At the GFN1-xTB (tight binding) level, SnGeSi6 [P-42m] shows a unit-cell volume (8 atoms) of 186.4 Å³. According to GGA-PBEsol, Ta6AlGaP [P-6] has a volume of the conventional unit cell (9 atoms) of 147.1 Å³. According to r²SCAN, Ba4HfN4 [P-1] has a unit cell volume of 402.1 Å³ and a number of atoms in the cell of 18. At the HSE level, Sr7Mn4FeSb4O24 [P1] shows a unit cell volume (Z = 1) of 494.8 Å³.